HSE06 + spin-orbit coupling predicts that mobile holes (h⁺) in orthorhombic Y3AlO6 in Cmc2_1 has a Seebeck coefficient at 900 K (doping 1e+18 per cm³) of 753 μV/K, a Seebeck coefficient at 900 K (doping 1e+19 per cm³) of 554 μV/K, a Seebeck coefficient at 900 K (doping 1e+20 per cm³) of 356 μV/K and a Seebeck coefficient at 900 K (doping 1e+21 per cm³) of 162 μV/K.

HSE06 + spin-orbit coupling gives electrons as charge carriers in monoclinic potassium molybdate (K2MoO4) in C2/m a Seebeck coefficient at 900 K (doping 1e+18 per cm³) of -782 μV/K, a Seebeck coefficient at 900 K (doping 1e+19 per cm³) of -584 μV/K, a Seebeck coefficient at 900 K (doping 1e+20 per cm³) of -386 μV/K and a Seebeck coefficient at 900 K (doping 1e+21 per cm³) of -193 μV/K.

HSE06 hybrid DFT predicts that tetragonal RuGa2 in P4/mmm has a volume of 17 Å³ per atom.

B1WC gives tetragonal Sr2SH2 in I4/mmm a calculated band gap of 3.6 eV.